Simulation summary

## Sr3Al2Si3O12 (#230)
r2SCAN results
conventional cell volume: 1797 Å³
number of formula units Z: 8
volume per atom: 11.23 Å³